Calculated properties

Within HSE06, Se migration by the vacancy mechanism in GaAs [F-43m] (zinc-blende, on As's site, paired with a vacancy of As, charge -2) is found to have a 3D migration barrier of 3.08 eV and a highest TS energy among impurity hops of 2.96 eV.

Within CCSD(T) embedded in RPA+, Sn migration by the interstitial mechanism in ZnS (zinc-blende, charge +2) (remark: In r2SCAN a form with the displaced host atom further from the guest, or the host further rearranged, lies up to 0.2 eV below the lowest compact form; this method missed its lab check) is found to have a 3D migration barrier of 0.43 eV.

Hafnium hopping between interstitial positions in bulk 2H-tungsten(IV) sulfide (net charge 0) was studied in r2SCAN (remark: In r2SCAN a form with the displaced host atom further from the guest, or the host further rearranged, lies up to 0.2 eV below the lowest compact form; If the spin changes on the way, to 2 unpaired electrons, the barrier in r2SCAN could be as low as 0.64 eV; If the spin changes on the way, to 2 unpaired electrons, the barrier in HSE06 could be as low as 0.69 eV), where its ΔEm for migration in the (0 0 1) plane equals 0.77 eV and its upper-bound estimate of the three-dimensional migration energy barrier equals 1.93 eV.

Within RPA+ on HSE06's orbitals, chlorine hopping between interstitial positions in rutile titanium(IV) oxide (singly positive) (remark: r2SCAN's value in the smaller cell, where this and the later corrections are taken, differs from the larger cell's by 0.20 eV; this method missed its lab check) is found to have a migration barrier along [0 0 1] of 1.05 eV.

Within CCSD(T) embedded in RPA+, Au migration by the interstitial mechanism in AlN (wurtzite, charge +1) (remark: r2SCAN's value in the smaller cell, where this and the later corrections are taken, differs from the larger cell's by 0.26 eV; this method missed its lab check) is found to have a ΔEm for migration in the (0 0 1) plane of 1.20 eV.

Argon hopping between interstitial positions in 4H-carborundum (net charge 0) was studied in HSE06 (remark: At the highest saddle the closed shell isn't the lowest electronic state; r2SCAN's value in the smaller cell, where this and the later corrections are taken, differs from the larger cell's by 0.28 eV; this method missed its lab check), where its ΔEm for migration in the (0 0 1) plane equals 2.08 eV.

Nitrogen hopping between interstitial positions in hexagonal lanthanum(III) oxide (triply positive) was studied in RPA+ on r2SCAN's orbitals (remark: this method missed its lab check), where its ΔEm for migration in the (0 0 1) plane equals 0.49 eV.

Within r2SCAN, As migration by the interstitial mechanism in Si2N2O [Cmc21] (orthorhombic, charge -1) is found to have a migration barrier along [0 0 1] of 0.81 eV, an upper bound on the migration barrier in the (1 0 0) plane of 3.10 eV and an upper-bound estimate of the three-dimensional migration energy barrier of 3.53 eV.

Bromine hopping between interstitial positions in zinc blende ZnSe (singly positive) was studied in HSE06, where its 3D migration barrier equals 0.68 eV.

O migration by the vacancy mechanism in In2O3 [Pbcn] (charge: -2, path: the easiest) was studied in r2SCAN on a learned potential's paths, where its migration barrier Em equals 0.83 eV.

Gold hopping between interstitial positions in α-quartz germanium oxide (singly positive) was studied in r2SCAN, where its migration barrier along [0 0 1] equals 0.65 eV and its upper-bound estimate of the three-dimensional migration energy barrier equals 1.18 eV.

In migration by the interstitial mechanism in BeO [P63mc] (wurtzite, charge +1) was studied in r2SCAN, where its 3D migration barrier equals 2.33 eV.

Barium vacancy hopping in β-dibarium titanate (ion charge: 2, path: the easiest) was studied in HSE06 on a learned potential's paths, where its migration barrier Em equals 1.50 eV.

Hydrogen hopping between interstitial positions in hexagonal boron nitride (singly positive) was studied in r2SCAN, where its ΔEm for migration in the (0 0 1) plane equals 0.80 eV and its upper-bound estimate of the three-dimensional migration energy barrier equals 3.10 eV.

Se migration by the vacancy mechanism in 3R-NbSe2 [R3m] (path: the easiest) was studied in r2SCAN+rVV10 on a learned potential's paths, where its migration barrier Em equals 1.05 eV.

Within HSE06, hydrogen vacancy hopping in rock salt sodium hydride (singly positive) is found to have an Em (shortest jump, 3.39 Å) of 0.48 eV.